Computed values

Within TASK, anatase (O2Ti) is found to have a computed smallest vertical gap minus fundamental gap at the TASK level of 0.32 eV.
rhombohedral MoSSe (space group R3m) was studied in TASK, where its computed smallest vertical gap minus fundamental gap at the TASK level equals 0.58 eV.
triclinic MgMo3S4 (space group P1) was studied in TASK, where its computed smallest vertical gap minus fundamental gap at the TASK level equals 0.06 eV.